First-principles data

GGA-PBEsol gives AgBS2 (P21) a static refractive index n(0) averaged over directions of 2.784.